First-principles data

| Crystal | System | Method | Remark | σ[ε(0/-1)] over sites, level referenced to the VBM [eV] |
|---|---|---|---|---|
| amorphous N₁₈.₁₈O₄₅.₄₅Si₃₆.₃₆ | Al replacing Si | HSE | this method failed its lab check in oxides; a learned potential made the glass; HSE06 spreads holes too much in silica | 0.18 |